Compound; Space group; Method; Remark; Result
tetragonal BaTiO3; P4mm; r2SCAN+SOC; -; unit-cell volume (5 atoms) 64.90 Å³
Ta₄ReNi₄Os; P4/mmm; DFT-PBE; -; volume of the conventional unit cell (10 atoms) 144.6 Å³
Hf₄Ru₅Si; P4/mmm; DFT (r2SCAN); -; "cell volume 159.7 Å³; number of formula units Z 1"
tetragonal SrMoO₄; -; DFT-PBE; -; "unit-cell volume 364.1 Å³; number of atoms in the cell 24"
Zr₃FeZn₂; P4/mmm; DFT (r2SCAN); -; "conventional cell volume 106.8 Å³; number of atoms in the cell 6"
PtSiS; Pc; DFT (r2SCAN); -; "unit cell volume 398.2 Å³; number of atoms in the cell 24"
BeCu₂GeS₄; C2; DFT-PBEsol; doubtful: it relaxed to a cell whose proportions differ from the given one's by over 8%; "volume of the conventional unit cell 271.2 Å³; number of atoms in the cell 16"
Mn₂BiSb; Pnma; DFT (r2SCAN); -; "cell volume V 367.7 Å³; number of atoms in the cell 16; volume per atom 22.98 Å³"
BaAuZn3; I4mm; hybrid DFT (HSE06); doubtful: it relaxed to a cell whose proportions differ from the given one's by over 8%; "volume of the conventional unit cell 230.7 Å³; number of atoms in the cell 10"
NbCoSi; F-43m; DFT (LDA); -; "unit cell volume 169.3 Å³; number of atoms in the cell 12"
Cs₃CuCoO₄; P-1; DFT (r2SCAN); -; "volume of the conventional unit cell 423.9 Å³; number of formula units Z 2"
SrCaAu₂P₂; Imm2; r2SCAN+SOC; -; "volume of the conventional unit cell 525.7 Å³; number of formula units Z 4; volume per atom 21.90 Å³"